DFT results

At the r²SCAN+rVV10 level, P21/c La2Si2O7(001) on C2/c CaGa4O7(100) shows a work of separation of 2.17 J/m², a shortest distance across of 1.85 Å and an interface dipole of -0.02 eV. According to r²SCAN+rVV10, CuZn(110) on B2O3(01−11) (trigonal boria structure) (remark: this method failed a lab check: a work of adhesion's change between two substrates) has a work of separation of 0.29 J/m², a work of adhesion (at most twice the metal's surface energy) of 0.29 J/m² and a contact angle of 145 degrees. According to r²SCAN+rVV10, a Mo2B(211)/Sn(110) stack has a work of separation of 2.69 J/m², a shortest distance across of 2.39 Å and a contact potential of 0.20 eV. According to r²SCAN+rVV10, a HfN(100)/rhombohedral CuAlO2(01-12) stack (remark: this method failed a lab check: work of separation) has a work of separation of 1.22 J/m².